formula; symmetry; functional; ⟨V_Bader⟩(Ta) [Å³]; ⟨V_Bader⟩(Se) [Å³]
monoclinic TaSe3; P2_1/m, No. 11; r2SCAN+rVV10; 13.1; 24.1